Q: What does r²SCAN give for NaMnBi (space group P4/nmm)?
A: The unit-cell volume (Z = 2) is 157.2 Å³.

Task: estimate the r²SCAN result for Bi2VZr3Ta3 (space group #189).
Answer: cell volume (9 atoms) 187.5 Å³ and volume per atom 20.83 Å³

Q: What does r²SCAN+U+rVV10 give for Fe12CsSi16O48 (space group #1)?
A: The cell volume V is 982.5 Å³, the number of atoms in the cell is 77 and the volume per atom is 12.76 Å³.

Q: What does SevenNet-0 (machine-learned potential) give for ZrTiSi2O8 (space group #119)?
A: The unit-cell volume is 256.5 Å³ and the number of atoms in the cell is 24.

Task: estimate the PET-MAD-S 1.6 (machine-learned potential) result for Al5In3Sb8 (space group #156).
Answer: cell volume (16 atoms) 503.5 Å³

Q: What does r²SCAN+rVV10 give for CrPTe3 (space group C2/m)?
A: The volume of the unit cell (40 atoms) is 1096 Å³ and the volume per atom is 27.40 Å³.

Task: estimate the r²SCAN result for HfZn2GeO6 (space group #12).
Answer: cell volume V 493.2 Å³ and number of atoms in the cell 40

Task: estimate the SevenNet-l3i5 (machine-learned potential) result for GdBaO2 (space group #166).
Answer: conventional cell volume (hexagonal axes, 12 atoms) 220.7 Å³

Q: What does r²SCAN give for LiBa4AuO6 (space group Cmcm)?
A: The unit-cell volume (Z = 4) is 856.8 Å³.

Q: What does PET-MAD-S 1.6 (machine-learned potential) give for Al5Ga2P4As3 (space group #160)?
A: The cell volume (hexagonal axes, Z = 3) is 901.7 Å³ and the volume per atom is 21.47 Å³.

Q: What does GGA-PBE give for Mo3Ti (space group #65)?
A: The unit cell volume (8 atoms) is 126.9 Å³.

Task: estimate the PET-OMat-S (machine-learned potential) result for PdPtFe2 (space group #139).
Answer: cell volume V (Z = 2) 104.4 Å³

Task: estimate the PBE+D3(BJ) result for BiAlO3 (space group R3m).
Answer: unit cell volume (hexagonal axes) 168.4 Å³, number of atoms in the cell 15 and volume per atom 11.23 Å³

Q: What does r²SCAN give for Sn5Ge4Si (space group R3m)?
A: The unit cell volume (hexagonal axes, 30 atoms) is 861.1 Å³ and the volume per atom is 28.70 Å³.

Task: estimate the r²SCAN result for AlLiH4 (space group #13).
Answer: cell volume 100.8 Å³ and number of formula units Z 2

Task: estimate the GGA-PBEsol result for Mn8Be6Si6O24SeS (space group #195) (remark: not the ground state).
Answer: conventional cell volume 567.2 Å³, number of formula units Z 1 and volume per atom 12.33 Å³

Q: What does r²SCAN+rVV10 give for Co2TaAs3 (space group #62)?
A: The unit cell volume (Z = 4) is 350.6 Å³.

Q: What does GGA-PBE give for CuInO2 (space group P4mm)?
A: The conventional cell volume (Z = 1) is 52.72 Å³.

Q: What does PBE+D3 give for Bi3Ca (space group #221)?
A: The volume of the unit cell (Z = 1) is 122.9 Å³.

Task: estimate the GFN1-xTB (tight binding) result for Ga2AlP3 (space group P63mc).
Answer: volume of the conventional unit cell (12 atoms) 265.6 Å³ and volume per atom 22.14 Å³

Task: estimate the HSE result for MoZrN2 (space group #149).
Answer: unit cell volume 130.6 Å³ and number of atoms in the cell 12

Task: estimate the GGA-PBEsol result for V2NbHfO8 (space group #47).
Answer: cell volume V (Z = 1) 131.1 Å³

Q: What does r²SCAN give for NbTiHf2Ge2 (space group #131)?
A: The cell volume (Z = 2) is 214.2 Å³ and the volume per atom is 17.85 Å³.

Task: estimate the GGA-PBE result for TiTaC (space group #156).
Answer: volume of the conventional unit cell 40.39 Å³ and number of atoms in the cell 3